Calculated properties

Formula, Symmetry, Method, Remark, Result
tetragonal NaHg2GaO4, I-42m, HSE06, -, volume of the unit cell 246.8 Å³; number of atoms in the cell 16
orthorhombic GaAlSbAs, I212121, optB88-vdW, -, unit cell volume 425.6 Å³; number of formula units Z 4
monoclinic PbGeSi6C6Sn2, Pm, PET-OMAD-S (machine-learned potential), -, unit cell volume (16 atoms) 237.7 Å³
hexagonal V3AlC2, P63/mmc, r2SCAN, -, cell volume 130.6 Å³; number of atoms in the cell 12
orthorhombic InGaAsN, Pmc21, PBEsol, -, unit-cell volume (8 atoms) 148.4 Å³
CoMnFeO4, C2/c, PBE+U, -, cell volume V (Z = 4) 310.8 Å³
Re7Ir, P-6m2, r2SCAN, -, volume of the conventional unit cell 116.6 Å³; number of atoms in the cell 8
tetragonal RbLiHgTe2, I-4m2, r2SCAN, -, conventional cell volume (10 atoms) 325.9 Å³
Sr2LaAl9, R-3m, PBEsol, -, volume of the unit cell (hexagonal axes) 762.4 Å³; number of atoms in the cell 36; volume per atom 21.18 Å³
IrPd, R-3m, rSCAN, -, "unit cell volume (hexagonal axes, 6 atoms) 87.08 Å³"
trigonal In4NP3, P3m1, PET-OMat-S (machine-learned potential), -, conventional cell volume (8 atoms) 189.9 Å³; volume per atom 23.73 Å³
tetragonal BeTe, P42/mnm, LDA, -, unit cell volume 180.0 Å³; number of atoms in the cell 8
tetragonal LaOBr, P4/nmm, RPBE, it relaxed far from the starting structure, unit cell volume 175.6 Å³; number of formula units Z 2
tetragonal BaRu2Ga6, I4/mmm, r2SCAN, -, cell volume 328.5 Å³; number of atoms in the cell 18
trigonal SrFe2Sb2, P-3m1, HSE12s, doubtful: it relaxed to a cell whose proportions differ from the given one's by over 8%, unit cell volume 134.4 Å³; number of atoms in the cell 5
triclinic PdWO4, P-1, r²SCAN+U, -, unit-cell volume (12 atoms) 151.7 Å³; volume per atom 12.64 Å³